Computed values

Compound  Symmetry  Functional  Remark  Result
C16H8O8Th  C2/c  r²SCAN+rVV10  -  elastic stiffness C46 -7.4 GPa
FeCoP6  C2/m  r2SCAN meta-GGA  -  elastic stiffness C44 116 GPa; elastic stiffness C55 117 GPa; elastic stiffness C66 112 GPa; elastic stiffness C15 -2.9 GPa; elastic stiffness C25 1.3 GPa; elastic stiffness C35 1.2 GPa
LaCrO4F  C2/m  r2SCAN meta-GGA  -  elastic stiffness C46 1.2 GPa
Sr2NiF8  C2/m  r²SCAN+U  elastically unstable  elastic stiffness C46 9.1 GPa
SrSc2Te4  Pnma  r²SCAN+rVV10  -  elastic stiffness C11 84.6 GPa; elastic stiffness C12 28.1 GPa; elastic stiffness C13 32.2 GPa; elastic stiffness C22 86.0 GPa; elastic stiffness C23 33.4 GPa; elastic stiffness C33 87.0 GPa
Sc2Mg2Pt3  R-3m  r2SCAN meta-GGA  -  elastic stiffness C11 178 GPa; elastic stiffness C12 93.3 GPa; elastic stiffness C13 73.1 GPa; elastic stiffness C33 154 GPa; elastic stiffness C44 41.5 GPa; elastic stiffness C14 10.5 GPa
C24H24N4O4Si  P-1  r²SCAN+rVV10  -  elastic stiffness C11 17.6 GPa; elastic stiffness C12 5.5 GPa; elastic stiffness C13 9.5 GPa; elastic stiffness C22 23.6 GPa; elastic stiffness C23 12.4 GPa; elastic stiffness C33 23.2 GPa
Rb2KRhCl6  P-3m1  r²SCAN+rVV10  -  elastic stiffness C11 28.1 GPa; elastic stiffness C12 7.9 GPa; elastic stiffness C13 2.7 GPa; elastic stiffness C33 22.8 GPa; elastic stiffness C44 4.7 GPa; elastic stiffness C14 0.8 GPa